Simulation summary

* Mn$_{2}$AcSi$_{2}$ (space group I4/mmm, tetragonal): r²SCAN net magnetic moment 0.00 μB/formula unit